Simulation summary

According to r²SCAN with HSE06's shift, amorphous SiCN (atomic ratio Si:C:N = 50:17:33, ρ = 2.938 g/cm³) (remark: a learned potential made the glass; this method failed a lab check: refractive index) has a refractive index at 633 nm of 2.631. According to r²SCAN+rVV10, C14H8AuFeN7 (#12) has a field gradient Vzz (Fe) of -2.90 ×10²¹ V/m². According to r2SCAN meta-GGA, Mg4Ir2InSi (P-6m2) has an electrons per atom (filled shells, Si 3p) of 3.4 and a band centre from the Fermi level (filled shells, Si 3p) of -3.44 eV. According to r2SCAN meta-GGA, Ti4Pt5Al (#123) has an absorption of a small sphere in water (400 to 700 nm) of 15 μm²/μm³ and an absorption of a small sphere in water (700 to 1350 nm) of 5.1 μm²/μm³. According to r2SCAN meta-GGA, Nb2WMo2 (#63) has a states at Fermi level with spin-orbit coupling of 0.52 per eV per atom. At the r2SCAN meta-GGA level, Pd5TlSb (P4/mmm) shows a reflectance (450 nm) of 57 %, a reflectance (550 nm) of 65 %, a reflectance (633 nm) of 70 % and a reflectance (650 nm) of 70 %. At the r²SCAN+U level, Ba2MgMo4O10(SeO3)4 (#1) shows a bulk over shear modulus of 2.09, a longitudinal sound speed of 4.19 km/s, a transverse sound speed of 2.27 km/s, a mean sound speed of 2.53 km/s, a Debye temperature of 304 K and a minimum lattice thermal conductivity of 0.79 W/(m K). According to r²SCAN+rVV10, La6FeTe2 (P-62m) has a sizes of spin moments (with spin-orbit coupling, Fe) of 2.54 μB. According to r2SCAN meta-GGA, LaO(OH) (P21/m) has a mean Bader charge (La) of 2.16 e, a mean Bader charge (O) of -1.35 e and a mean Bader charge (H) of 0.54 e. At the r2SCAN meta-GGA level, Nb4Co5As5 (#82) shows a magnetic moment of 0.00 μB/atom. At the r2SCAN meta-GGA level, Sr2ZnSn3 (P63/mmc) shows a shear modulus of 28 GPa and a Young's modulus of 68 GPa. According to r2SCAN meta-GGA, the 121Sb Mössbauer spectrum of Nb4C2SbS (P-6m2) has an isomer shift against InSb (Sb) of 0.67 mm/s, a quadrupole coupling (Sb) of 7.01 mm/s, a field gradient Vzz (Sb) of -16.0 ×10²¹ V/m² and a field gradient's asymmetry (Sb) of 0.00. At the HISS level, Ni2GaGe (#194) shows a density of states within about 0.2 eV of the Fermi level of 0.218 states/eV per atom. At the r²SCAN+U level, V9O22 (#4) shows a mean Bader charge (V) of 2.32 e and a mean Bader charge (O) of -0.95 e. At the r2SCAN meta-GGA level, Au3ZnGa (#11) shows an electrons per atom (filled shells, Ga 4p) of 2.4 and a band centre from the Fermi level (filled shells, Ga 4p) of -4.11 eV. According to r2SCAN meta-GGA, CsLi2(SH)3 (#11) has an electron effective mass of 0.81 m_e.